Simulation summary

r2SCAN run on BaPbS2O8 [No. 26] finished: electron DOS effective mass = 1.3 mₑ, conduction band effective density of states Nc at 300 K = 3.8e+19 cm⁻³, energy separation to the next conduction band = 0.80 eV, hole mass = 7.5 mₑ, hole DOS effective mass = 6.8 mₑ, effective density of states in the valence band at 300 K = 4.5e+20 cm⁻³
r2SCAN+rVV10 run on Fd-3m HfMo2(100)/I4mm BaSrTi2O6(100) [perovskite (110)] interface (remark: this method failed a lab check: work of separation) finished: interfacial work of separation = 2.34 J/m2
PBEsol run on Ga2AuRhSr [No. 129], (110) surface, 8.7-Å-thick slab finished: calculated electronic band gap = 0.00 eV
HSE06 run on TbRh2Ge2 [I4/mmm], (100) surface, 6.1 Å film (remark: doubtful: it includes the strain energy of another functional's geometry) finished: E_surf = 1.01 J/m2
HSE06 run on GaTl2In3Pd6 [No. 65] finished: enthalpy of formation = -0.56 eV atom⁻¹
r2SCAN run on TiSnO4 [I41md] finished: distance between the nearest titanium and oxygen atoms = 1.95 angstrom, distance between the nearest tin and oxygen atoms = 2.03 angstrom
r2SCAN+rVV10 run on Fd-3m MgCu2(111)/P63/mmc Ti(0001) interface finished: interfacial work of separation = 4.02 J/m2, shortest interatomic distance across the interface = 2.60 angstrom, contact potential difference V_CPD = -0.209 eV
Boltzmann equation in PET-OMat, on a structure that the potential relaxed and DFT didn't run on magnesium carbonate (MgCO3) [No. 167], temperature: 300, grain: 20 finished: coherence fraction κC/κL at 300 K (MLIP, BTE) = 2.79 %, four-phonon scattering fraction for heat-carrying phonons at 300 K (BTE, MLIP) = 12.7 %, phonon mean free path at 50% cumulative lattice thermal conductivity at 300 K (BTE, machine-learning potential) = 18.2 nm, κL along a at 300 K (MLIP, BTE) = 14.79 W/m-K, b-axis lattice thermal conductivity at 300 K (machine-learned interatomic potential, phonon BTE) = 14.79 W/m-K, lattice thermal conductivity along the c axis at 300 K (BTE, MLIP) = 14.90 W/m-K [experiment: thermal conductivity = 5.83 W/(m K) (magnesite)]
r2SCAN run on In2Pt8P [No. 123] finished: distance between the nearest platinum and phosphorus atoms = 2.44 angstrom, distance between the nearest platinum and indium atoms = 2.81 angstrom, shortest Pt–Pt distance = 2.81 angstrom
r2SCAN run on Sr3Au2O4 [C2/m] finished: enthalpy of formation = -2.03 eV atom⁻¹
GAM run on Zn2Y3Si [No. 123] (remark: without LO-TO splitting) finished: highest phonon wavenumber at q = 0 (without LO–TO splitting) = 270 cm⁻¹
r2SCAN run on γ-AlCe3 finished: ε2^inter(3 eV) = 16, ε2^inter(5 eV) = 6.0
HSE06 run on Nb3Te4 [P63/m], Au substituting for Nb, 1 in 12 finished: substitution energy E_sub = 1.99 eV
r2SCAN+rVV10 shifted to the HSE06 gap run on NbCs2AtBr5 [No. 42] finished: refractive index na at 589 nm = 2.27, real part of the refractive index for E ∥ b at 589 nm = 2.05, refractive index nc at 589 nm = 2.27
r2SCAN run on Al2AuIr2CrTi2 [No. 115] finished: ε2^inter(3 eV) = 19, ε2^inter(5 eV) = 11
r2SCAN+rVV10 run on Cmc21 Si2N2O(110)/Pmc21 AlGaN2(010) [wurtzite (10-10)] interface finished: interfacial work of separation = 1.74 J/m2, shortest interatomic distance across the interface = 1.77 angstrom, interface dipole = 0.596 eV
r2SCAN+rVV10 run on F-43m SiGe(110) on F-43m AlAs(110) finished: interfacial work of separation = 2.30 J/m2, shortest interatomic distance across the interface = 2.40 angstrom, interface dipole = 0.424 eV
r2SCAN+U+rVV10 run on MnTlAsI6 [No. 149] finished: atomic volume = 39.2 Å3/atom
r2SCAN run on Y2NpN4 [Pbam] finished: number of electrons in occupied 2p states per N atom = 3.9, centroid of the occupied N 2p PDOS (E_VBM = 0) = -2.41 eV
r2SCAN+D3(BJ) run on Hf3S4Se2 [P31m] finished: effective mass of electrons = 0.58 mₑ
r2SCAN+rVV10 run on PbNaRbCl6 [No. 149] finished: principal EFG component Vzz at the Rb site = -1.40 ×10²¹ V/m², Rb-site field-gradient asymmetry parameter = 0.00, absolute value of eQV_zz/h at the rubidium nucleus = 4.53 MHz, maximum rubidium nuclear quadrupole resonance (NQR) frequency = 2.27 MHz, principal EFG component Vzz at the Na site = 0.23 ×10²¹ V/m², Na-site field-gradient asymmetry parameter = 0.00
r2SCAN run on GaLa4SiN [No. 63] finished: ħω_p = 1.74 eV, √⟨v_F²⟩ = 2.52 ×10⁵ m/s, figure of merit ρ0λ = 43.8 ×10⁻¹⁶ Ω m², smallest principal plasma frequency = 1.68 eV, highest plasma frequency ωp in any direction = 1.83 eV, resistivity–mean free path product along the best axis = 40.9 ×10⁻¹⁶ Ω m²
r2SCAN run on Ba2Au4GaGe3 [P-4m2] (remark: metallic, and in good metals electrons carry most of the heat) finished: B/G = 2.36, P-wave velocity VP = 3.42 km s⁻¹, shear wave velocity = 1.78 km s⁻¹, mean sound velocity vm = 1.99 km s⁻¹, TD = 209 K, minimum phonon thermal conductivity = 0.48 W/m-K
r2SCAN run on AlWSe4 [No. 65] finished: near-Fermi-level density of states (DOS, window half-width ≈ 0.2 eV) = 0.650 states/eV per atom